Calculated properties

## trigonal Al3BePt (P3m1)
GGA-PBE results
cell volume V (Z = 1): 75.90 Å³
volume per atom: 15.18 Å³

## tetragonal GaLiCs2I6 (P4/mmm)
GGA-PBEsol results
cell volume V (Z = 1): 383.7 Å³

## monoclinic GaInN2 (Cm)
SevenNet-l3i5 (machine-learned potential) results
cell volume V: 443.1 Å³
number of formula units Z: 8

## tetragonal In2PtMo3Nb6 (P4_2/mmc)
r²SCAN results
cell volume V: 419.0 Å³
number of atoms in the cell: 24
volume per atom: 17.46 Å³